Simulation summary

Fe₃Pd₅ [Cmmm]
functional: r2SCAN
magnetic moment: 11.55 μB per formula unit